Computed values

formula; symmetry; case; theory; remark; result
SnMnTeO6; No. 150; 119Sn Mössbauer spectrum; DFT-r2SCAN; -; "Sn isomer shift relative to CaSnO3 or SnO2 0.12 mm/s; tin quadrupole splitting Δ 0.26 mm/s; electric field gradient Vzz at Sn -3.17 ×10²¹ V/m²; electric field gradient asymmetry η at the tin nucleus 0.15"
HgCa; No. 63; constrained to the CaZn lattice; DFT-HSE06; -; lowest Γ-point phonon frequency excluding acoustic modes (imaginary reported as negative) 49.64 cm^-1
WZrSe4; No. 149; -; r2SCAN+rVV10; -; V/N 23.5 Å³ per atom
Ta4Sc2C3P3; No. 15; -; DFT-r2SCAN; -; V/N 13.9 Å³ per atom
Mo(110) on YSi(111); -; -; r2SCAN+rVV10; -; "ideal work of separation 3.25 J/m²; adhesion energy Wad (capped at twice the metal's surface energy) 3.25 J/m²; equilibrium wetting angle θeq 92 degrees; equilibrium interface separation deq 1.94 Å"
Ca2Rb3Cl2F5; No. 139; -; DFT-r2SCAN; -; "modulus of the chlorine nuclear quadrupole coupling e²Qq/h 3.36 MHz; highest ν_NQR(Cl) 1.68 MHz"
ZrAg3LiSe4; No. 215; -; DFT-HSE06; -; theoretical band-gap energy 2.22 eV
hexagonal ZrB2(10-11) grown on cubic SnTe(110); -; -; r2SCAN+rVV10; this method failed a lab check: work of separation; ideal work of separation 1.78 J/m²